DFT results

formula & symmetry & case & method & remark & result \\
\hline
Ta5Mo2 & I4/mmm & - & PBEsol & without LO-TO splitting & highest optical phonon frequency at Γ 234 cm⁻¹ \\
1L-InSe/1L-GeH & - & - & HSE06 with r2SCAN's spin-orbit shift & - & calculated band gap of GeH 1.952 eV; calculated band gap of InSe 2.388 eV \\
Gd5Sc3O12 & No. 1 & - & r2SCAN & - & frequency of the lowest Γ-point optical mode 82 cm⁻¹ \\
Zr2Co2Zn & Immm & - & r2SCAN & - & formation energy -0.27 eV/atom \\
TiP on a β-Ga2O3(001) substrate & - & - & r2SCAN & - & interface energy per unit area -1.24 J m-2 \\
ZrCoNiZn & No. 216 & uniaxially strained by +0.5% along [111] & PET-OMat-S (machine-learned potential) & - & lowest optical phonon frequency at Γ (imaginary shown as negative) 151.6 cm⁻¹ \\
C10H6O4N4 & No. 69 & - & r2SCAN+rVV10 & - & C11 29.6 GPa; C12 1.4 GPa; C13 4.9 GPa; C22 49.4 GPa; C23 44.5 GPa; C33 247 GPa \\
CeMn(PO4)2 & No. 164 & - & r2SCAN+U & - & principal EFG component Vzz at the Mn site -3.49 ×10²¹ V/m²; EFG asymmetry parameter η at the Mn site 0.00; Mn quadrupolar coupling constant CQ (absolute value) 27.8 MHz; highest Mn NQR frequency 8.35 MHz; principal EFG component Vzz at the P site -1.05 ×10²¹ V/m²; EFG asymmetry parameter η at the P site 0.00 \\